Sr6Tl2Ga9Al6Ge31 (space group R32) | r²SCAN | magnetic moment 0.00 μB/formula unit
HfZrB2 (space group Amm2) | r²SCAN | magnetic moment 0.00 μB/formula unit
Li2TiGeO5 (space group P1) | r²SCAN+rVV10 | magnetic moment 0.00 μB/formula unit
Sr8Sb4H2O (space group I4/mmm) | r²SCAN+rVV10 | magnetic moment 0.00 μB/formula unit
CrSi2O5 (space group C2/m) | r²SCAN+U | magnetic moment 0.00 μB/formula unit
BaMg3Te4 (space group Ama2) | r²SCAN+rVV10 | magnetic moment 0.00 μB/formula unit
Ti2Ni4AlGe (space group P4/mmm) | r²SCAN | magnetic moment 0.00 μB/formula unit
MgGa2Se2S2 (space group R-3m) | r²SCAN+rVV10 | magnetic moment 0.00 μB/formula unit
Gd7YO12 (space group I212121) | r²SCAN | magnetic moment 7.0 μB/formula unit
GdPd2Si2 (space group I4/mmm) | GGA-PBEsol (remark: other calculations of this phase find no net moment) | magnetic moment 7.03 μB/formula unit
ThSiS (space group P4/nmm) | r²SCAN | magnetic moment 0.00 μB/formula unit
MoSi35C36 (space group P3m1) | r²SCAN | magnetic moment 0.00 μB/formula unit
Ag2CoAl3 (space group P4/mmm) | WC | magnetic moment 0.50 μB/formula unit
La2CuSi3 (space group P-6m2) | r²SCAN | magnetic moment 0.00 μB/formula unit
NaCuH3 (space group I4/mmm) | r²SCAN | magnetic moment 0.00 μB/formula unit
MgVSe2 (space group C2/m) | Hartree-Fock | magnetic moment 0.00 μB/formula unit
CsTlRuF6 (space group F-43m) | GGA-PBEsol (remark: another spin order may be lower) | magnetic moment 2.00 μB/formula unit
Pt2Co4Pd (space group R3m) | TM (remark: another spin order may be lower) | magnetic moment 8.25 μB/formula unit
AgCuSb2Te2S2 (space group Pm) | vdW-DF3-opt2 | magnetic moment 0.00 μB/formula unit
InGaS (space group P4/nmm) | r²SCAN+rVV10 | magnetic moment 0.00 μB/formula unit
V2Ga5Al (space group P4/mmm) | r²SCAN | magnetic moment 0.00 μB/formula unit
ScNbO4 (space group P-1) | r²SCAN | magnetic moment 0.00 μB/formula unit
LuAsOI (space group P-3m1) | rev-vdW-DF2 | magnetic moment 0.00 μB/formula unit
Zr3Nb3O3N7 (space group Cm) | SCAN | magnetic moment 0.00 μB/formula unit